BiCu2AlSe4 in I-42m by r2SCAN and r2SCAN+rVV10 (remark: signs depend on the cell's orientation) → Pockels coefficient (r41) 2.98 pm/V, Pockels coefficient (r63) 1.29 pm/V
Ca3Lu4O9 in R3, #146 by r²SCAN (remark: signs depend on the cell's orientation) → Pockels coefficient (r11) 1.86 pm/V, Pockels coefficient (r33) -1.17 pm/V, Pockels coefficient (r51) -0.48 pm/V, Pockels coefficient (r22) 0.15 pm/V, Pockels coefficient (r13) -0.12 pm/V, Pockels coefficient (r41) 0.04 pm/V
ordered SnSe0.5S1.5 in Cm, #8 by r2SCAN and r2SCAN+rVV10 (remark: signs depend on the cell's orientation) → Pockels coefficient (r23) 0.70 pm/V, Pockels coefficient (r42) 0.70 pm/V, Pockels coefficient (r11) 0.38 pm/V, Pockels coefficient (r53) 0.37 pm/V, Pockels coefficient (r31) 0.24 pm/V, Pockels coefficient (r13) -0.11 pm/V
CuAl5S8 in F-43m, #216 by r²SCAN (remark: signs depend on the cell's orientation) → Pockels coefficient (r41) -0.45 pm/V
SrLaMgTaO6 in Pc, #7 by r²SCAN (remark: signs depend on the cell's orientation) → Pockels coefficient (r62) 1.38 pm/V, Pockels coefficient (r53) 1.25 pm/V, Pockels coefficient (r33) -1.19 pm/V, Pockels coefficient (r21) 0.02 pm/V
CuZn3InS5 in P1, #1 by r²SCAN (remark: signs depend on the cell's orientation) → Pockels coefficient (r62) 0.52 pm/V, Pockels coefficient (r51) -0.42 pm/V, Pockels coefficient (r13) -0.37 pm/V, Pockels coefficient (r33) 0.22 pm/V, Pockels coefficient (r32) 0.19 pm/V, Pockels coefficient (r12) -0.14 pm/V
Sr3CaHf4O12 in Pm, #6 by r²SCAN (remark: signs depend on the cell's orientation) → Pockels coefficient (r21) 0.27 pm/V, Pockels coefficient (r23) -0.25 pm/V, Pockels coefficient (r51) -0.08 pm/V, Pockels coefficient (r33) -0.07 pm/V
Sc2TiO5 in Cmc21, #36 by r²SCAN (remark: signs depend on the cell's orientation) → Pockels coefficient (r51) -3.47 pm/V, Pockels coefficient (r33) -1.50 pm/V, Pockels coefficient (r13) -0.76 pm/V, Pockels coefficient (r42) 0.20 pm/V, Pockels coefficient (r23) -0.19 pm/V
Rb2Ga2P2S9 in Pmn21, #31 by r2SCAN and r2SCAN+rVV10 (remark: signs depend on the cell's orientation) → Pockels coefficient (r51) 2.22 pm/V, Pockels coefficient (r33) -2.05 pm/V, Pockels coefficient (r13) 1.81 pm/V, Pockels coefficient (r42) -1.07 pm/V, Pockels coefficient (r23) -0.24 pm/V
SrCaNF in R3m by r²SCAN (remark: signs depend on the cell's orientation) → Pockels coefficient (r51) -3.42 pm/V, Pockels coefficient (r22) 3.41 pm/V, Pockels coefficient (r13) -3.15 pm/V, Pockels coefficient (r33) 0.75 pm/V
ZnBeTe2 in R3m, #160 by r2SCAN and r2SCAN+rVV10 (remark: signs depend on the cell's orientation) → Pockels coefficient (r33) -1.92 pm/V, Pockels coefficient (r22) 1.20 pm/V, Pockels coefficient (r51) 0.83 pm/V, Pockels coefficient (r13) 0.69 pm/V
β-Cu2HgI4 by r2SCAN and r2SCAN+rVV10 (remark: signs depend on the cell's orientation) → Pockels coefficient (r41) 12.7 pm/V, Pockels coefficient (r63) 12.1 pm/V
SrLaGaO4 in I4mm, #107 by r²SCAN (remark: signs depend on the cell's orientation) → Pockels coefficient (r33) -3.20 pm/V, Pockels coefficient (r51) 1.51 pm/V, Pockels coefficient (r13) 1.48 pm/V
Cu3VSe4 in P-43m, #215 by r²SCAN (remark: signs depend on the cell's orientation) → Pockels coefficient (r41) 0.18 pm/V
ordered Mg0.5Cd0.5S in Cm, #8 by r²SCAN (remark: signs depend on the cell's orientation) → Pockels coefficient (r21) -0.82 pm/V, Pockels coefficient (r51) 0.73 pm/V, Pockels coefficient (r33) 0.69 pm/V, Pockels coefficient (r13) 0.60 pm/V
BaSiB2Se6 in P1, #1 by r²SCAN (remark: signs depend on the cell's orientation) → Pockels coefficient (r63) -0.25 pm/V, Pockels coefficient (r41) -0.23 pm/V, Pockels coefficient (r43) -0.21 pm/V, Pockels coefficient (r32) -0.18 pm/V, Pockels coefficient (r52) -0.18 pm/V, Pockels coefficient (r23) 0.12 pm/V